| Crystal | Symmetry | System | Method | Result | experimental value |
|---|---|---|---|---|---|
| corundum-type Ga2O3 | - | wavelength: 589 | HSE06 with independent particles | optical absorption coefficient at 589 nm (HSE06 bands) 0 per μm; independent-particle optical dielectric constant from the HSE06 band structure 3.56; Abbe number from the HSE06 band structure 51.6 | electronic permittivity 3.69 (α, corundum) |
| triclinic C32H16I2N8Sn | P-1 | - | r²SCAN+rVV10 shifted to the HSE06 gap | zero-frequency electronic refractive index 2.48; ε_inf 6.16; RI at 589 nm 1.20; optical anisotropy Δn in the long-wavelength limit 1.120; birefringence at 589 nm 1.115; direct absorption edge (α = 1 μm⁻¹) 1.42 eV | - |